Simulation summary

Calculations on Mg6ZrO8 (Fm-3m) (at 600 K) with DFT (r2SCAN) yield a frequency at 50% cumulative lattice thermal conductivity of 98 1/cm and a frequency at 90% cumulative lattice thermal conductivity of 254 1/cm.